First-principles data

Crystal, Space group, System, Theory, Result
Sr3LaBi4Cu2O12, P1, -, r²SCAN+U+rVV10, spin polarisation P(E_F) 0.0 %
Co3Pt4Ni, I4/mmm, "(100) surface, 3.8 Å film", EAM (force field), E_surf 2.6 J m-2